First-principles data

- beta-Si<sub>3</sub>N<sub>4</sub> (P6<sub>3</sub>/m, no. 176), O interstitial neighboring the H interstitial (O<sub>i</sub>–H<sub>i</sub>): HSE06 (remark: the host may rearrange around O_i(-2)) binding energy (positive if they attract) (Fermi level at the conduction band's bottom) -0.65 eV